Computed values

Crystal	Symmetry	Method	Result
YAgF4	I41/amd	r2SCAN	avg. Bader vol. (Ag) 18.4 Å3; avg. Bader vol. (Y) 12.1 Å3; avg. Bader vol. (F) 13.5 Å3
Er2Os3Ga10	P4/mbm	r2SCAN	avg. Bader vol. (Er) 15.1 Å3; avg. Bader vol. (Os) 21.2 Å3; avg. Bader vol. (Ga) 15.3 Å3
TlAgPbAs2S5	P-1	r2SCAN+rVV10	avg. Bader vol. (Tl) 29.8 Å3; avg. Bader vol. (Ag) 20.5 Å3; avg. Bader vol. (Pb) 23.3 Å3; avg. Bader vol. (As) 19.0 Å3; avg. Bader vol. (S) 25.3 Å3
K2PrInI6	R3	r2SCAN+rVV10	avg. Bader vol. (K) 23.2 Å3; avg. Bader vol. (Pr) 21.8 Å3; avg. Bader vol. (In) 32.0 Å3; avg. Bader vol. (I) 57.2 Å3
Rb3Ce2AcTe6	C2/m	r2SCAN+rVV10	avg. Bader vol. (Rb) 30.3 Å3; avg. Bader vol. (Ce) 23.3 Å3; avg. Bader vol. (Ac) 27.6 Å3; avg. Bader vol. (Te) 54.1 Å3
Sr3Zn4Sn4	Immm	r2SCAN	avg. Bader vol. (Sr) 21.2 Å3; avg. Bader vol. (Zn) 23.0 Å3; avg. Bader vol. (Sn) 34.2 Å3
LaRhC2	Cc	r2SCAN	avg. Bader vol. (La) 20.0 Å3; avg. Bader vol. (Rh) 18.5 Å3; avg. Bader vol. (C) 11.1 Å3
La2MgPtO6	R-3	r2SCAN	avg. Bader vol. (La) 17.7 Å3; avg. Bader vol. (Mg) 4.3 Å3; avg. Bader vol. (Pt) 11.8 Å3; avg. Bader vol. (O) 12.0 Å3
Mn3I7Br	P3m1	r2SCAN+U+rVV10	avg. Bader vol. (Mn) 12.7 Å3; avg. Bader vol. (I) 42.1 Å3; avg. Bader vol. (Br) 34.0 Å3
Co3SnN	Fd-3m	r2SCAN	avg. Bader vol. (Co) 11.2 Å3; avg. Bader vol. (Sn) 20.4 Å3; avg. Bader vol. (N) 7.9 Å3
TaCuGe2	P4/nmm	r2SCAN	avg. Bader vol. (Ta) 14.7 Å3; avg. Bader vol. (Cu) 12.0 Å3; avg. Bader vol. (Ge) 16.8 Å3
CaY3Rh8	R3m	r2SCAN	avg. Bader vol. (Ca) 12.4 Å3; avg. Bader vol. (Y) 14.7 Å3; avg. Bader vol. (Rh) 19.3 Å3
Ti2GeC MAX phase	P63/mmc	r2SCAN	avg. Bader vol. (Ti) 9.3 Å3; avg. Bader vol. (Ge) 21.6 Å3; avg. Bader vol. (C) 13.1 Å3
LaSbO4	P21/c	r2SCAN	avg. Bader vol. (La) 18.3 Å3; avg. Bader vol. (Sb) 9.1 Å3; avg. Bader vol. (O) 13.8 Å3
ScRuAl4	Pmma	r2SCAN	avg. Bader vol. (Sc) 12.6 Å3; avg. Bader vol. (Ru) 37.2 Å3; avg. Bader vol. (Al) 13.2 Å3
KSrMnCl6	C2/c	r2SCAN+U+rVV10	avg. Bader vol. (K) 21.5 Å3; avg. Bader vol. (Sr) 19.3 Å3; avg. Bader vol. (Mn) 9.5 Å3; avg. Bader vol. (Cl) 34.4 Å3
Hf3Fe4Ge4	Immm	r2SCAN	avg. Bader vol. (Hf) 14.1 Å3; avg. Bader vol. (Fe) 13.1 Å3; avg. Bader vol. (Ge) 18.7 Å3
Na2AgF4	P21/c	r2SCAN	avg. Bader vol. (Na) 8.1 Å3; avg. Bader vol. (Ag) 16.2 Å3; avg. Bader vol. (F) 15.6 Å3
NaLiReCl6	P-31c	r2SCAN	avg. Bader vol. (Na) 9.7 Å3; avg. Bader vol. (Li) 3.6 Å3; avg. Bader vol. (Re) 13.4 Å3; avg. Bader vol. (Cl) 30.6 Å3
Y8P3NTe4	R-3m	r2SCAN	avg. Bader vol. (Y) 15.9 Å3; avg. Bader vol. (P) 31.0 Å3; avg. Bader vol. (N) 20.7 Å3; avg. Bader vol. (Te) 38.8 Å3
Na2ZnU2(C2O4)6·4H2O	P-1	r2SCAN+U	avg. Bader vol. (Na) 9.4 Å3; avg. Bader vol. (Zn) 9.0 Å3; avg. Bader vol. (U) 15.7 Å3; avg. Bader vol. (H) 1.8 Å3; avg. Bader vol. (C) 4.9 Å3; avg. Bader vol. (O) 15.6 Å3
CsAgHgTe2	C2/m	r2SCAN+rVV10	avg. Bader vol. (Cs) 39.8 Å3; avg. Bader vol. (Ag) 22.9 Å3; avg. Bader vol. (Hg) 28.0 Å3; avg. Bader vol. (Te) 42.1 Å3
EuGa2Al2	I4/mmm	r2SCAN	avg. Bader vol. (Eu) 20.4 Å3; avg. Bader vol. (Ga) 27.1 Å3; avg. Bader vol. (Al) 12.5 Å3
P2Te3O11	P21/c	r2SCAN	avg. Bader vol. (P) 2.9 Å3; avg. Bader vol. (Te) 16.4 Å3; avg. Bader vol. (O) 15.4 Å3